Simulation summary

formula, symmetry, theory, result
CaNiSi2, R3m, SevenNet-0 (machine-learned potential), "unit cell volume (hexagonal axes, 12 atoms) 213.7 Å³"
Sn5Si3, P-4m2, MACE-MPA-0 (machine-learned potential), unit cell volume 232.3 Å³; number of atoms in the cell 8; volume per atom 29.03 Å³
La2Fe2CSi2, C2/m, r2SCAN, unit cell volume (Z = 2) 248.6 Å³; volume per atom 17.76 Å³
Sr2Au2Bi, Cmmm, r²SCAN+SOC, unit cell volume 284.6 Å³; number of atoms in the cell 10; volume per atom 28.46 Å³
ZrRhPd2, P4/mmm, r2SCAN, unit cell volume (Z = 1) 62.80 Å³; volume per atom 15.70 Å³
BaSrPCl, R3m, PBEsol+D3(BJ), "unit cell volume (hexagonal axes, Z = 3) 362.5 Å³"
LaIrAs2, R-3m, r2SCAN, unit cell volume (hexagonal axes) 247.4 Å³; number of formula units Z 3
CuMnTeS, R3m, r2SCAN, "unit cell volume (hexagonal axes, Z = 3) 277.6 Å³"
CdFCl, R-3m, rVV10, "unit cell volume (hexagonal axes, Z = 6) 347.7 Å³"
Sc3CuPt, P2/m, vdW-DF3-opt2, unit cell volume 197.0 Å³; number of formula units Z 2
ReNi4, I4/m, MACE-MPA-0 (machine-learned potential), unit cell volume 116.8 Å³; number of formula units Z 2; volume per atom 11.68 Å³
Zr31ReGa16, Fmm2, r2SCAN, unit cell volume 3859 Å³; number of atoms in the cell 192